{"formula": "C₁₄H₁₂O₃N₄", "sg": "P2₁, no. 4", "xc": "r2SCAN+D4", "bulk elastic modulus [GPa]": 18}
{"formula": "TcSO₆F", "sg": "P2₁/c, no. 14", "xc": "r2SCAN+rVV10", "E_f [eV atom⁻¹]": -1.4}